{"formula": "Ca3Y2MoO9", "sg": "P-3m1, No. 164", "xc": "hybrid DFT (HSE06)", "unit-cell volume (15 atoms) [Å³]": 218.1, "volume per atom [Å³]": 14.54}